Calculated properties

rhombohedral BaMg2As2O8 (#148), temperature: 300 K by r²SCAN => lattice thermal conductivity (k_L) 3.4 W/m·K, phonon thermal conductivity of the isotopically pure crystal 3.4 W/m·K, phonon thermal conductivity for a grain size of 100 nm 2.7 W/m·K, thermal diffusivity of the lattice 1.4 mm²/s, heat capacity at constant volume (C_v) 2.32 MJ/(m³ K), anharmonic phonon line width in % of frequency (heat-capacity-weighted average) 2.2
rhombohedral ordered In0.5Ga0.5F3 (#148), temperature: 600 K by r²SCAN => lattice thermal conductivity (k_L) 3.2 W/m·K, phonon thermal conductivity of the isotopically pure crystal 3.2 W/m·K, phonon thermal conductivity for a grain size of 100 nm 2.7 W/m·K, thermal diffusivity of the lattice 1.1 mm²/s, heat capacity at constant volume (C_v) 3.03 MJ/(m³ K), anharmonic phonon line width in % of frequency (heat-capacity-weighted average) 6.4
monoclinic ScYSi2O7 (#5), temperature: 300 K by r²SCAN => lattice thermal conductivity (k_L) 7.3 W/m·K, phonon thermal conductivity of the isotopically pure crystal 7.4 W/m·K, phonon thermal conductivity for a grain size of 100 nm 4.8 W/m·K, thermal diffusivity of the lattice 3.2 mm²/s, heat capacity at constant volume (C_v) 2.29 MJ/(m³ K), anharmonic phonon line width in % of frequency (heat-capacity-weighted average) 1.5
olivine-type Mg2GeSe4, temperature: 300 K by r²SCAN => lattice thermal conductivity (k_L) 2.7 W/m·K, phonon thermal conductivity of the isotopically pure crystal 2.8 W/m·K, phonon thermal conductivity for a grain size of 100 nm 1.9 W/m·K, thermal diffusivity of the lattice 1.7 mm²/s, heat capacity at constant volume (C_v) 1.62 MJ/(m³ K), anharmonic phonon line width in % of frequency (heat-capacity-weighted average) 2.4
cubic Ir3Ge7 (#229), temperature: 300 K by r²SCAN (remark: metallic, and in good metals electrons carry most of the heat; the lattice part leaves out scattering by electrons, so may be too high) => lattice thermal conductivity (k_L) 7.1 W/m·K, phonon thermal conductivity of the isotopically pure crystal 7.3 W/m·K, phonon thermal conductivity for a grain size of 100 nm 4.2 W/m·K, thermal diffusivity of the lattice 3.0 mm²/s, heat capacity at constant volume (C_v) 2.37 MJ/(m³ K), anharmonic phonon line width in % of frequency (heat-capacity-weighted average) 0.99
tetragonal SnHgCuAgTe4 (#82), temperature: 300 K by r2SCAN+rVV10 => lattice thermal conductivity (k_L) 1.4 W/m·K, phonon thermal conductivity of the isotopically pure crystal 1.4 W/m·K, phonon thermal conductivity for a grain size of 100 nm 0.75 W/m·K, thermal diffusivity of the lattice 1.1 mm²/s, heat capacity at constant volume (C_v) 1.28 MJ/(m³ K), anharmonic phonon line width in % of frequency (heat-capacity-weighted average) 4.1
rhombohedral AlScCO (#166), temperature: 300 K by r²SCAN => phononic part of the thermal conductivity for heat flow along the crystallographic a axis 17 W/m·K, lattice thermal conductivity along [010] 17 W/m·K, lattice thermal conductivity κ_l in the c direction 17 W/m·K
FeB-type MnB (#62), temperature: 600 K by r²SCAN (remark: metallic, and in good metals electrons carry most of the heat; by PBEsol, their part is 29 W/(m K) at 300 K; the lattice part leaves out scattering by electrons, so may be too high) => lattice thermal conductivity (k_L) 30 W/m·K, phonon thermal conductivity of the isotopically pure crystal 31 W/m·K, phonon thermal conductivity for a grain size of 100 nm 19 W/m·K, thermal diffusivity of the lattice 6.8 mm²/s, heat capacity at constant volume (C_v) 4.49 MJ/(m³ K), anharmonic phonon line width in % of frequency (heat-capacity-weighted average) 1.2